| Crystal | Symmetry | Case | Method | Remark | Result |
|---|---|---|---|---|---|
| Ag8Zn3In2 | P2/m | - | r2SCAN meta-GGA | - | optical dielectric constant (real part, 633 nm) -20; imaginary part of the dielectric constant at a wavelength of 633 nm 14 |
| Sr(SeH)Br | C2/m | - | r2SCAN+rVV10 shifted to the HSE06 gap | - | static refractive index n(0) 1.82; high-frequency dielectric constant 3.30; n(589 nm) 1.86; optical birefringence (λ → ∞) 0.019; birefringence at a wavelength of 589 nm 0.021; νd 25 |
| YSb(100)/cubic GeTe(100) | - | - | r2SCAN+rVV10 with HSE06 band edges | this method failed a lab check: a barrier's change between two metals on one substrate | barrier height ΦBn 0.391 eV; barrier height ΦBp -0.109 eV |
| monoclinic Cu2GeO3 | #9 | - | r2SCAN meta-GGA | - | static εr 10.6 |
| rhombohedral Sr2Pd12Cu5 | #166 | - | r2SCAN meta-GGA | - | imaginary part of the interband dielectric function at 0.5 eV 82; imaginary part of the interband dielectric function at 0.75 eV 49; imaginary part of the interband dielectric function at 1 eV 37; imaginary part of the interband dielectric function at 1.25 eV 26; imaginary part of the interband dielectric function at 1.5 eV 21; imaginary part of the interband dielectric function at 2 eV 15 |
| ScInZnSe3 | Cmcm | (110) surface, 11.2 Å film | optPBE-vdW | - | surface electron affinity χ 3.75 eV |
| orthorhombic Cs5TaO4F2 | #38 | - | r2SCAN+rVV10 shifted to the HSE06 gap | - | n (E ∥ a, λ = 589 nm) 1.68; index of refraction for b-polarized light (589 nm) 1.68; index of refraction along c at a wavelength of 589 nm 1.67 |
| CuAlSe2(110)/ZnGeAs2(110) junction | - | - | r2SCAN+rVV10 | - | work of separation per unit interface area 1.37 J/m^2; distance between the closest film and substrate atoms 2.33 Å; potential step due to the interface dipole 0.04 eV |
| CaPt4Zn8 | I4/mmm | - | r2SCAN meta-GGA | - | volume per atom 15.9 Å³ per atom |
| MgSc2S4 | Fd-3m | interstitial Mg | r2SCAN with HSE06 band edges | further charges may be stable | (2+/1+) thermodynamic transition level above the valence band edge 2.53 eV; (2+/1+) thermodynamic transition level below the conduction band edge 0.10 eV |
| SrMg6La5 | - | (001)-oriented slab, parent-cubic {110} orientation, thickness of about 8 Å, with replacement of the outermost lanthanum by neodymium | r2SCAN meta-GGA | - | calculated band gap Eg 0.00 eV |
| SrAgSeF | P4/nmm | - | r2SCAN meta-GGA | - | energy above the ground-state hull 0.0 meV per atom; cohesive energy per atom 4.28 eV per atom; crystallographic density Dx 6.04 g cm⁻³ |
| monoclinic C6H8AgBrN2 | #14 | - | r2SCAN+rVV10 | - | formation energy -0.11 eV per atom |
| orthorhombic Ca5Sb2As | #62 | 121Sb Mössbauer parameters | r2SCAN+rVV10 | - | Sb Mössbauer isomer shift with respect to InSb 1.57 mm/s; signed quadrupole coupling constant (QCC) of Sb -1.52 mm/s; principal EFG component Vzz at the Sb site 3.47 ×10²¹ V/m²; EFG asymmetry (Sb) 0.67 |
| tetragonal ZrTi2AgN | #123 | [110] axis strained by +2%, remaining dimensions unchanged | MGGAC | - | DOS within ~0.2 eV of EF 0.778 states/eV per atom |
| tetragonal tungsten bronze Ba3Ta5O15 | - | - | r2SCAN meta-GGA | - | volume per atom 13.8 Å³ per atom |
| non-crystalline Si-Zr-O-N (cation ratio Si:Zr = 88:12, N/(N+O) = 0.46) | - | - | r2SCAN+rVV10 | a learned potential made the glass | average Z*(N) -2.33 e; average Z*(O) -1.98 e; average Z*(Si) 3.34 e; average Z*(Zr) 4.54 e |
| orthorhombic ordered Hf0.25Zr0.75Pt2 | #71 | - | HSE06 hybrid DFT | - | calculated band gap Eg 0.00 eV |
| (110)-oriented thortveitite-type Co2P2O7 surface | - | 15.0-Å-thick slab | r2SCAN meta-GGA | doubtful: the cell isn't fully relaxed | surface electron affinity χ 4.74 eV |
| ScRhPdAl | F-43m | - | r2SCAN meta-GGA | - | shortest Rh–Al bond length 2.71 Å; shortest Sc–Pd bond length 2.71 Å |
| tetragonal Ba4YCuW2O12 | #123 | - | r2SCAN + SOC | The undoped crystal's own electrons and holes change the coefficient by 10 μV/K or more up to 10²⁰ per cm³ at 300 K, up to 10²¹ at 600 K and up to 10²¹ at 900 K, and the second set's often at heavier doping and lower temperature too. Those values, of which some even have their sign reversed, hang on the gap, and on giving electrons and holes the same relaxation time. r2SCAN usually makes a gap too narrow. HSE06 gives these bands a gap of 1.37 eV | thermopower S (undoped, a direction, 300 K) -95 uV/K; thermopower S (undoped, a direction, 600 K) -78 uV/K; thermopower S (undoped, a direction, 900 K) -75 uV/K; intrinsic Seebeck coefficient along the c axis at 300 K 603 uV/K; intrinsic Seebeck coefficient along the c axis at 600 K 444 uV/K; intrinsic Seebeck coefficient along the c axis at 900 K 351 uV/K |
| C18H12N2O4Zn | P-1 | - | HSE06 hybrid DFT | - | calculated band gap of the monolayer 3.83 eV |
| monoclinic SrHI2 | #12 | - | r2SCAN+rVV10 | - | energy above the ground-state hull 16 meV per atom; cohesive energy per atom 3.24 eV per atom; crystallographic density Dx 4.07 g cm⁻³; E_form (SOC) -1.429 eV per atom |
| rhombohedral AgSbF6 | #148 | P = 3 GPa | PBEsol+D3(BJ) | - | minimum optical phonon frequency ω_min at the Γ point (imaginary modes negative) 78.75 cm⁻¹ |